Simulation summary

CuAuCa4 (#97), -1% biaxial strain parallel to (001) | r2SCAN meta-GGA | softest optical mode frequency at q = 0 (negative if unstable) -37.22 cm^-1
Cu3RuY4 (#123) | r2SCAN meta-GGA | bulk modulus B0 83 GPa
ZnRu2Sc3 (#164) | r2SCAN meta-GGA | Fermi-level DOS projected onto Sc 3d orbitals (per eV per Sc atom) 0.39 | Fermi-level DOS projected onto Ru 4d orbitals (per eV per Ru atom) 0.25 | Fermi-level DOS projected onto Zn 3d orbitals (per eV per Zn atom) 0.013
GaBe2CuTe4 (#121), temperature: 300 | r2SCAN meta-GGA | phonon thermal conductivity along the c axis at room temperature from r2SCAN Boltzmann transport calculations 16.98 W m⁻¹ K⁻¹ | relative increase in r²SCAN κ_lat at room temperature on removing phonon-isotope scattering 5.8 %